Calculated properties

r²SCAN+rVV10 gives AuGe2Se2 [C2/m, monoclinic] a ratio of absorption cross-section to particle volume for a small sphere suspended in water at wavelengths of 400 to 700 nm of 10 μm²/μm³ and a ratio of absorption cross-section to particle volume for a small sphere suspended in water at wavelengths of 700 to 1350 nm of 3.8 μm²/μm³.